Calculations on Sr2Zn2O2SeS (P3m1) with r²SCAN (remark: signs depend on the cell's orientation) yield a piezoelectric constant e15 of -0.41 C m⁻², a piezoelectric constant e22 of 0.07 C m⁻², a piezoelectric constant e31 of -0.41 C m⁻² and a piezoelectric constant e33 of 0.29 C m⁻².
With r²SCAN+rVV10 and r²SCAN, we obtain for ZnGa2Te3S (P1) (remark: signs depend on the cell's orientation) a piezoelectric constant e31 of -0.01 C m⁻², a piezoelectric constant e32 of 0.02 C m⁻², a piezoelectric constant e33 of -0.06 C m⁻², a piezoelectric constant e34 of 0.03 C m⁻², a piezoelectric constant e35 of 0.01 C m⁻² and a piezoelectric constant e36 of -0.06 C m⁻².
Calculations on GaAs3O9 (Cc) with r²SCAN (remark: signs depend on the cell's orientation) yield a piezoelectric constant e11 of 0.03 C m⁻², a piezoelectric constant e12 of 0.10 C m⁻², a piezoelectric constant e13 of 0.04 C m⁻², a piezoelectric constant e15 of 0.00 C m⁻², a piezoelectric constant e24 of -0.15 C m⁻² and a piezoelectric constant e26 of 0.06 C m⁻².
With r²SCAN+rVV10 and r²SCAN, we obtain for Ga3AsTe2Se (Cm) (remark: signs depend on the cell's orientation) a piezoelectric constant e31 of 0.05 C m⁻², a piezoelectric constant e32 of 0.15 C m⁻², a piezoelectric constant e33 of 0.10 C m⁻² and a piezoelectric constant e35 of 0.01 C m⁻².